Simulation summary

compound & symmetry & case & functional & remark & result & measured \\
\hline
4H-carborundum & - & La on the Si site, Wyckoff position 2a (0, 0, 0) & r2SCAN with HSE06 band edges & - & charge-state transition level (+2/+1) referenced to the VBM 0.34 eV; charge-state transition level (+2/+1) under the CBM 2.81 eV; charge-state transition level (+1/0) referenced to the VBM 0.77 eV; donor ionization energy (+1/0) 2.38 eV; acceptor ionization energy (0/−1) 1.30 eV; charge-state transition level (0/−1) under the CBM 1.84 eV & - \\
HfZr$_2$N & Cmmm & - & DFT (PBEsol) & - & B$_0$ 129 GPa & - \\
crystalline MoZrC2 on amorphous Al2O3 with 7 O/nm² between them & - & - & r2SCAN with HSE06 band edges & a learned potential made the glass; doubtful & p-SBH 3.572 eV & - \\
CsBe$_4$Sb$_3$ & P4/mmm & - & DFT (PBEsol) & - & heat of formation 0.07 eV/atom & - \\
Ba$_2$MoO$_3$F$_4$ & Cc & conduction electrons & HSE06+SOC & - & 300 K Seebeck coefficient when doped to 1e+18 carriers per cubic centimeter -692 μV/K; 300 K Seebeck coefficient when doped to 1e+19 carriers per cubic centimeter -494 μV/K; 300 K Seebeck coefficient when doped to 1e+20 carriers per cubic centimeter -296 μV/K; 300 K Seebeck coefficient when doped to 1e+21 carriers per cubic centimeter -103 μV/K & - \\
BiAsO3 & Pnn2 & - & DFT (r2SCAN) & - & electronic contribution to the dielectric constant 4.72 & - \\
Ba2TiS4 & P21/m & (001) surface, ending in Ba over S, from the bulk band edges & hybrid DFT (HSE06) & - & surface ionization potential 4.96 eV & - \\
NbFe$_4$Co & F-43m & - & DFT (r2SCAN) & - & plasma frequency 2.83 eV; square root of the mean-square Fermi velocity 1.91 ×10⁵ m/s; bulk resistivity × electron mean free path 15.1 ×10⁻¹⁶ Ω m²; transport spin polarization P$_t$ 37 % & - \\
Rb$_2$CaCd$_2$O$_4$ & C2/m & - & DFT (r2SCAN) & - & one-dimensional rms displacement of Rb atoms at 0 K 0.049 Å; one-dimensional rms displacement of Ca atoms at 0 K 0.049 Å; one-dimensional rms displacement of Cd atoms at 0 K 0.040 Å; one-dimensional rms displacement of O atoms at 0 K 0.062 Å & - \\
Cu2B2SeS3 & C2 & Se on B's site & r2SCAN with HSE06 band edges & - & charge-state transition level (−2/−3) referenced to the VBM 2.33 eV; charge-state transition level (−2/−3) under the CBM 0.24 eV & - \\
Pd2Pt2Cu & R-3m & - & DFT (r2SCAN) & - & Pd 4d orbital occupancy per atom 9.3; barycentre of the filled part of the Pd 4d band referenced to the Fermi energy -2.52 eV; Pt 5d orbital occupancy per atom 9.0; barycentre of the filled part of the Pt 5d band referenced to the Fermi energy -3.13 eV; Cu 3d orbital occupancy per atom 9.7; barycentre of the filled part of the Cu 3d band referenced to the Fermi energy -2.16 eV & - \\
TlCrSn$_2$Cl$_8$ & P-1 & - & r2SCAN+U+rVV10 & - & energy above hull (E$_{hull}$) 35 meV/atom; density 4.07 g/cm³; ΔE$_f$ with SOC -1.200 eV/atom & - \\
hcp Dy & P63/mmc & (10-11) surface & DFT (r2SCAN) & - & work function φ 3.14 eV & Dy (P63/mmc): work function = 3.1 eV \\
TaNiP & P2$_1$/m & - & DFT (r2SCAN) & - & density of states at the Fermi energy 0.50 per eV per atom & - \\
ordered Ba$_{0.5}$Ca$_{0.5}$HN & I4$_1$md & - & PET-OMAD-S (machine-learned potential) & - & atomic volume 14.4 A^3/atom & - \\
Ti$_2$Si$_2$AsSe & P4mm & - & DFT (r2SCAN) & - & elastic shear modulus 85.2 GPa; elastic modulus 208 GPa; Poisson's ratio ν 0.22; density 5.32 g/cm³; bulk modulus (K) 124 GPa; universal anisotropy factor A$_U$ 0.23 & - \\
ScSbO$_4$ & I4$_1$md & Sn on the Sb site, 1 out of 4 & DFT (r2SCAN) & - & total magnetic moment per cell 0.927 μ_B; highest spin moment of any atom 0.188 μ_B & - \\
CaYSc$_2$S$_4$ & P2/m & - & DFT (r2SCAN) & - & wavelength of the reflectance dip 430 nm; reflectivity at the dip 4 % & - \\
Ge$_3$Te$_2$Se & P3m1 & conduction electrons & HSE06+SOC & - & maximum S²σ/τ at 600 K 120 ×10¹⁰ W/(m K² s) & - \\
AlWO$_4$ & Pmn2$_1$ & - & DFT (PBEsol) & - & heat of formation -2.43 eV/atom & - \\
Fe$_9$Al$_{13}$Ge$_2$ & P2/m & - & DFT (r2SCAN) & - & max. atomic moment 1.17 μ_B; net magnetization 0.00 T; absolute value of the spin polarization at E$_F$ 0.00 %; lowest energy among non-FM spin configurations, referenced to FM -25 meV per magnetic atom & - \\
C44H26 & P-1 & - & r2SCAN+rVV10 & - & second-order elastic constant C$_{11}$ 15.9 GPa; second-order elastic constant C$_{12}$ 7.7 GPa; second-order elastic constant C$_{13}$ 11.6 GPa; second-order elastic constant C$_{22}$ 37.7 GPa; second-order elastic constant C$_{23}$ 12.3 GPa; second-order elastic constant C$_{33}$ 15.5 GPa & - \\
Cu$_5$Ge$_2$Te$_7$ & C2 & - & r2SCAN+rVV10 & - & principal EFG component V$_{zz}$ at the Ge site 4.36 ×10²¹ V/m²; EFG asymmetry parameter η at the Ge site 0.07; magnitude of the Ge quadrupole coupling constant 20.7 MHz; highest-frequency Ge NQR line 3.44 MHz & - \\
ordered Mg$_{0.5}$Hg$_{0.5}$O & R-3m & under 16 GPa pressure & DFT (r2SCAN) & - & calculated minimum vertical band gap 2.534 eV & - \\